Computed values

tetragonal URhSi$_5$ (space group No. 123) | LDA | unit-cell volume (Z = 1): 107.1 Å³ | volume per atom: 15.29 Å³